With HSE06 with spin–orbit coupling, we obtain for molybdenum ditelluride (space group No. 187) a σ/τ (undoped, 600 K) of 0.00014 ×10¹⁸ per Ω m s and a σ/τ (undoped, 900 K) of 0.011 ×10¹⁸ per Ω m s.

Calculations on Ba2BiInS5 (space group Cmc21) with r²SCAN with spin–orbit coupling yield a relaxation-time-normalized electrical conductivity of the undoped crystal parallel to the a axis at 900 K of 0.00055 ×10¹⁸ per Ω m s, a σbb/τ at zero doping and T = 900 K of 5.7e-05 ×10¹⁸ per Ω m s and an intrinsic σ/τ along c at 900 K of 0.00016 ×10¹⁸ per Ω m s.

Calculations on BaGe2P2 (space group P42mc) with r²SCAN with spin–orbit coupling (remark: The undoped crystal's own electrons and holes change the coefficient by 10 μV/K or more up to 10¹⁸ per cm³ at 900 K, and the second set's often at heavier doping and lower temperature too. Those values hang on the gap, and on giving electrons and holes the same relaxation time. r2SCAN usually makes a gap too narrow. HSE06 gives these bands a gap of 1.25 eV) yield a σ/τ (undoped, 600 K) of 0.0010 ×10¹⁸ per Ω m s and a σ/τ (undoped, 900 K) of 0.031 ×10¹⁸ per Ω m s.

With r²SCAN with spin–orbit coupling, we obtain for GeSe (space group R-3m) (remark: The undoped crystal's own electrons and holes change the coefficient by 10 μV/K or more up to 10¹⁹ per cm³ at 300 K, up to 10²⁰ at 600 K and up to 10²⁰ at 900 K, and the second set's often at heavier doping and lower temperature too. Those values, of which some even have their sign reversed, hang on the gap, and on giving electrons and holes the same relaxation time. r2SCAN usually makes a gap too narrow. HSE06 gives these bands a gap of 0.19 eV) a σ/τ (undoped, 300 K) of 1.3 ×10¹⁸ per Ω m s, a σ/τ (undoped, 600 K) of 5.0 ×10¹⁸ per Ω m s and a σ/τ (undoped, 900 K) of 9.9 ×10¹⁸ per Ω m s.

Calculations on NaAlGe (space group P4/nmm) with r²SCAN with spin–orbit coupling (remark: The undoped crystal's own electrons and holes change the coefficient by 10 μV/K or more up to 10²⁰ per cm³ at 300 K, up to 10²¹ at 600 K and up to 10²¹ at 900 K, and the second set's often at heavier doping and lower temperature too. Those values hang on the overlap, and on giving electrons and holes the same relaxation time. r2SCAN can close a real gap. HSE06 gives these bands no gap) yield a relaxation-time-normalized electrical conductivity of the undoped crystal parallel to the a axis at 300 K of 56 ×10¹⁸ per Ω m s, a relaxation-time-normalized electrical conductivity of the undoped crystal parallel to the a axis at 600 K of 63 ×10¹⁸ per Ω m s, a relaxation-time-normalized electrical conductivity of the undoped crystal parallel to the a axis at 900 K of 72 ×10¹⁸ per Ω m s, an intrinsic σ/τ along c at 300 K of 2.2 ×10¹⁸ per Ω m s, an intrinsic σ/τ along c at 600 K of 1.8 ×10¹⁸ per Ω m s and an intrinsic σ/τ along c at 900 K of 1.6 ×10¹⁸ per Ω m s.

With r²SCAN with spin–orbit coupling, we obtain for CaAl2Si2 (calcium aluminum silicide) (space group No. 164) (remark: The undoped crystal's own electrons and holes change the coefficient by 10 μV/K or more up to 10²⁰ per cm³ at 300 K, up to 10²⁰ at 600 K and up to 10²¹ at 900 K, and the second set's often at heavier doping and lower temperature too. Those values, of which some even have their sign reversed, hang on the overlap, and on giving electrons and holes the same relaxation time. r2SCAN can close a real gap. HSE06 gives these bands no gap) a σ/τ (undoped, 300 K) of 37 ×10¹⁸ per Ω m s, a σ/τ (undoped, 600 K) of 43 ×10¹⁸ per Ω m s and a σ/τ (undoped, 900 K) of 51 ×10¹⁸ per Ω m s.

Calculations on magnesium indium telluride (space group No. 82) with HSE06 with spin–orbit coupling yield a σ/τ (undoped, 900 K) of 8.7e-05 ×10¹⁸ per Ω m s.

Calculations on brownmillerite Sr2In2O5 with r²SCAN with spin–orbit coupling yield a relaxation-time-normalized electrical conductivity of the undoped crystal parallel to the a axis at 900 K of 0.00046 ×10¹⁸ per Ω m s, a σbb/τ at zero doping and T = 900 K of 0.00065 ×10¹⁸ per Ω m s and an intrinsic σ/τ along c at 900 K of 0.00084 ×10¹⁸ per Ω m s.

With r²SCAN with spin–orbit coupling, we obtain for C12H2AgBr2N4 (space group No. 2) (remark: The undoped crystal's own electrons and holes change the coefficient by 10 μV/K or more up to 10¹⁸ per cm³ at 300 K, up to 10²⁰ at 600 K and up to 10²⁰ at 900 K, and the second set's often at heavier doping and lower temperature too. Those values hang on the gap, and on giving electrons and holes the same relaxation time. r2SCAN usually makes a gap too narrow. HSE06 gives these bands a gap of 0.55 eV) an electrical conductivity per relaxation time σ/τ of the undoped material in its most conductive direction at 300 K of 0.016 ×10¹⁸ per Ω m s, an electrical conductivity per relaxation time σ/τ of the undoped material in its most conductive direction at 600 K of 0.73 ×10¹⁸ per Ω m s, an electrical conductivity per relaxation time σ/τ of the undoped material in its most conductive direction at 900 K of 2.5 ×10¹⁸ per Ω m s, an undoped σ/τ along the second-best conducting axis at 300 K of 0.0075 ×10¹⁸ per Ω m s, an undoped σ/τ along the second-best conducting axis at 600 K of 0.33 ×10¹⁸ per Ω m s and an undoped σ/τ along the second-best conducting axis at 900 K of 1.1 ×10¹⁸ per Ω m s.

Calculations on CdZnSe2 (cadmium zinc selenide) (space group No. 122) with r²SCAN with spin–orbit coupling yield a σ/τ (undoped, 900 K) of 0.0017 ×10¹⁸ per Ω m s.

With r²SCAN with spin–orbit coupling, we obtain for MgZrN2 (magnesium zirconium nitride) (space group No. 141) (remark: The undoped crystal's own electrons and holes change the coefficient by 10 μV/K or more up to 10¹⁸ per cm³ at 900 K, and the second set's often at heavier doping and lower temperature too. Those values hang on the gap, and on giving electrons and holes the same relaxation time. r2SCAN usually makes a gap too narrow. HSE06 gives these bands a gap of 1.57 eV) a relaxation-time-normalized electrical conductivity of the undoped crystal parallel to the a axis at 600 K of 0.00049 ×10¹⁸ per Ω m s, a relaxation-time-normalized electrical conductivity of the undoped crystal parallel to the a axis at 900 K of 0.024 ×10¹⁸ per Ω m s, an intrinsic σ/τ along c at 600 K of 0.00013 ×10¹⁸ per Ω m s and an intrinsic σ/τ along c at 900 K of 0.0064 ×10¹⁸ per Ω m s.

Calculations on NbS3-I (space group P-1) with r²SCAN with spin–orbit coupling (remark: The undoped crystal's own electrons and holes change the coefficient by 10 μV/K or more up to 10¹⁹ per cm³ at 600 K and up to 10²⁰ at 900 K, and the second set's often at heavier doping and lower temperature too. Those values, of which some even have their sign reversed, hang on the gap, and on giving electrons and holes the same relaxation time. r2SCAN usually makes a gap too narrow. HSE06 gives these bands a gap of 1.09 eV) yield an intrinsic conductivity per relaxation time σ/τ at 300 K along the least conductive axis of 0.00029 ×10¹⁸ per Ω m s, an intrinsic conductivity per relaxation time σ/τ at 600 K along the least conductive axis of 0.055 ×10¹⁸ per Ω m s and an intrinsic conductivity per relaxation time σ/τ at 900 K along the least conductive axis of 0.33 ×10¹⁸ per Ω m s.